According to r²SCAN+rVV10, Pmmn RuB2(110) on I4/mmm Ba2SnO4(001) (remark: this method failed a lab check: work of separation) has a separation work of 1.10 J/m².

According to r²SCAN+rVV10, Cd(0001) on a GaPO4(01−12) (berlinite structure) substrate (remark: this method failed a lab check: a work of adhesion's change between two substrates) has an ideal work of separation (W_sep) of 0.52 J/m², a Wad (capped at 2γ_metal) of 0.52 J/m² and a wetting angle θ of 82 degrees.